DFT results

[SevenNet-0 (machine-learned potential)] Zn₃SeTe₂ (P3m1, #156): cell volume V (Z = 2) = 330.8 Å³
[r2SCAN+D3(BJ)-ATM] Nb₂CSe₂ (C2/m, #12): cell volume V (Z = 2) = 175.7 Å³, volume per atom = 17.57 Å³
[AM05] Rh₂Si (Pnma, #62): cell volume V (12 atoms) = 154.4 Å³, volume per atom = 12.87 Å³
[r2SCANh] B3AlNAs3 (Amm2): cell volume V (Z = 2) = 210.0 Å³
[PBE] Lu4Sb2O (I4/mmm): cell volume V (Z = 2) = 321.6 Å³, volume per atom = 22.97 Å³
[PBE] Rh₃Ni₂Al₂P (Pbam, #55): cell volume V = 205.8 Å³, number of atoms in the cell = 16
[PBEsol] LiBi (R-3m): cell volume V (hexagonal axes, 6 atoms) = 140.1 Å³, volume per atom = 23.35 Å³
[HSE06+D3] Hg₂P₂Se₆ (C2/c, #15): cell volume V (40 atoms) = 976.8 Å³, volume per atom = 24.42 Å³
[PBE] V₃GeS₄O (P6̄m2, #187): cell volume V (9 atoms) = 155.2 Å³
[r2SCAN] Sc3IrB7 (Cmcm): cell volume V (Z = 4) = 448.4 Å³, volume per atom = 10.19 Å³
[BLYP] hexagonal chromium disilicide: cell volume V = 112.0 Å³, number of formula units Z = 3
[PET-OMat-S (machine-learned potential)] TiNi₄ (R3̄m, #166): cell volume V (hexagonal axes, Z = 3) = 176.7 Å³
[r2SCAN+U] CuFeSc2O5 (P-6m2): cell volume V (9 atoms) = 108.2 Å³
[SevenNet-l3i5 (machine-learned potential)] In₂Ga₃AsSb₄ (Imm2, #44): cell volume V = 620.3 Å³, number of formula units Z = 2
[rSCAN] YSc₂InN₄ (P4̄2m, #111): cell volume V = 124.0 Å³, number of atoms in the cell = 8, volume per atom = 15.51 Å³
[GFN1-xTB (tight binding)] rock-salt aluminum arsenide: cell volume V = 132.5 Å³, number of formula units Z = 4
[PET-OMAD-S (machine-learned potential)] Li2TlBiCl6 (Fm-3m): cell volume V = 1405 Å³, number of formula units Z = 4
[PBEsol] Cd₂Be₂S₃Se (Amm2, #38): cell volume V = 313.7 Å³, number of formula units Z = 2
[HSE06] ZrAuIn (F-43m): cell volume V = 269.2 Å³, number of formula units Z = 4, volume per atom = 22.44 Å³
[SevenNet-l3i5 (machine-learned potential)] Nb2Ni2Zn3 (C2/m): cell volume V = 201.9 Å³, number of atoms in the cell = 14
[r2SCAN] Cs₂AgYI₆ (Fm3̄m, #225): cell volume V (Z = 4) = 1769 Å³
[r2SCAN] CeIrCd2 (Cmcm): cell volume V (Z = 4) = 349.1 Å³
[r2SCAN] KSb₂O₄H₂Te₂ (R3̄, #148): cell volume V (hexagonal axes) = 3796 Å³, number of atoms in the cell = 198
[MACE-MPA-0 (machine-learned potential)] AlBiS2 (P-1): cell volume V = 179.5 Å³, number of atoms in the cell = 8